According to r²SCAN, La<sub>2</sub>Al<sub>2</sub>Ge<sub>3</sub> (space group C2/m) has a d<sub>NN</sub>(Al–Ge) of 2.54 Å, a distance between nearest germanium atoms of 2.55 Å and a d<sub>NN</sub>(La–Ge) of 3.07 Å.
At the r²SCAN+rVV10 level, Cm2CCl2 (space group P-3m1) shows a shortest Cm–C bond length of 2.59 Å and a shortest Cm–Cl bond length of 2.82 Å.
At the r²SCAN+rVV10 level, RbSr2SbCl8 (space group P2/m) shows a d<sub>NN</sub>(Sb–Cl) of 2.64 Å, a d<sub>NN</sub>(Sr–Cl) of 2.84 Å and a d<sub>NN</sub>(Rb–Cl) of 3.09 Å.
According to r²SCAN+rVV10, KLiIn<sub>2</sub>I<sub>8</sub> (space group P-3) has a d<sub>NN</sub>(In–I) of 2.73 Å, a d<sub>NN</sub>(Li–I) of 2.95 Å and a d<sub>NN</sub>(K–I) of 4.17 Å.